First-principles data

KInSTe (Pmm2) was studied in revPBE, where its unit cell volume equals 156.8 Å³ and its number of formula units Z equals 1.